Computed values

SiGe grown at 800 °C with 8% Ge and Ga doping of 10^20.7 cm⁻³ was studied in VASP (PBEsol with hybrid band edges), where its decimal logarithm of the hole number density per cubic centimetre equals 20.53, its acceptor binding energy equals 0.0403 eV and its supersaturation in energy terms equals 0.570 eV.

Within HSE (33% exact exchange) defect energies in mass action, 10^17.5 cm⁻³ As-doped ZnTe from growth at 320 °C and anion share 0 is found to have a decimal logarithm of the hole number density per cubic centimetre of 17.41, a log10 dopant solubility [cm^-3] of 17.02 and a supersaturation in energy terms of 0.110 eV.

Within HSE06 defect energies with mass action, 10^19.3 cm⁻³ Ta-doped WS2 from growth at 900 °C and anion share 0 is found to have a decimal logarithm of the hole number density per cubic centimetre of 18.05, a log10 dopant solubility [cm^-3] of 20.61 and a supersaturation in energy terms of -0.811 eV.

Within HSE06 defect energies with mass action, niobium-doped WSe2 with a dopant concentration of 10^19 cm⁻³, annealed at 425 °C after growth at 1000 °C, an anion share of 0.3 and a hydrogen partial pressure of 10^−3.5 bar is found to have a decimal logarithm of the hole number density per cubic centimetre of 18.17 and a supersaturation in energy terms of -1.10 eV.

Within our DFT code (r2SCAN), hexagonal 4H-SiC with Al at a doping level of 10^17.8 cm⁻³ (growth conditions: 1200 °C, anion share 1) is found to have a decimal logarithm of the hole number density per cubic centimetre of 17.31 and a supersaturation in energy terms of -0.874 eV.

Within VASP (PBEsol with hybrid band edges), (Na, Ag)-codoped CuI (10^19.4 and 10^18.4 cm⁻³, respectively) grown at 200 °C with anion share 1 under a hydrogen partial pressure of 10^−3 bar and post-annealed at 200 °C (remark: hydrogen from H2 or its compound with the anion, whichever gives it the lower chemical potential) is found to have a decimal logarithm of the hole number density per cubic centimetre of 19.03, a log10 of the number of compensating elementary charges per cm³ of 16.1, a log10 dopant solubility [cm^-3] of 15.68 and a supersaturation in energy terms of 0.349 eV.

diamond (C) containing 10^20.35 B atoms/cm³, synthesized in 10^−1 bar of hydrogen at 1700 °C and subsequently heat-treated at 700 °C was studied in our DFT code (r2SCAN) (remark: hydrogen from H2 or its compound with the anion, whichever gives it the lower chemical potential), where its decimal logarithm of the hole number density per cubic centimetre equals 20.35 and its supersaturation in energy terms equals 0.0559 eV.

Within VASP (PBEsol with hybrid band edges), 10^18.5 cm⁻³ Ag-doped CdTe from growth at 700 °C and anion share 0.9 is found to have a decimal logarithm of the hole number density per cubic centimetre of 17.19, an acceptor binding energy of 0.0983 eV, a log10 dopant solubility [cm^-3] of 20.00 and a supersaturation in energy terms of -0.254 eV.

10^19.5 cm⁻³ Zn-doped AlSb from growth at 550 °C and anion share 0.8 was studied in VASP (PBEsol), where its decimal logarithm of the hole number density per cubic centimetre equals 19.50, its acceptor binding energy equals 0.0303 eV and its supersaturation in energy terms equals -0.304 eV.

B-doped Si (10^18.78 cm⁻³) grown at 1200 °C was studied in our DFT code (r2SCAN), where its decimal logarithm of the hole number density per cubic centimetre equals 18.78, its log10 dopant solubility [cm^-3] equals 20.15 and its supersaturation in energy terms equals -0.495 eV.

CuGaS2 with 45% CuGaSe2, doped with 10^20.7 cm⁻³ Zn and 10^20.7 cm⁻³ Ag, grown at 950 °C with anion share 1 and copper share 1 was studied in VASP (PBEsol with hybrid band edges), where its decimal logarithm of the hole number density per cubic centimetre equals 18.21 and its supersaturation in energy terms equals -0.197 eV.

10^18.31 cm⁻³ Be-doped GaSe from growth at 620 °C and anion share 1 was studied in VASP (PBEsol), where its decimal logarithm of the hole number density per cubic centimetre equals 17.78, its log10 of the number of compensating elementary charges per cm³ equals 15.25 and its supersaturation in energy terms equals 0.232 eV.